Within DFT (r2SCAN), a 2D sheet of Sb₄SeTe₅ is found to have an E_vac − E_CBM of 4.35 eV. Within rSCAN, the elemental silicon (1 1 1) surface (6.3 Å film, hydrogen-capped) is found to have an E_vac − E_CBM of 3.48 eV.